tetragonal La-4310(101), outermost layer O, subsurface NiO, O and La by r²SCAN => work function 4.22 eV
CoGe2 (cobalt digermanide) (space group Cmce, no. 64), (311)-oriented surface, spin-unpolarized by r²SCAN => work function 4.69 eV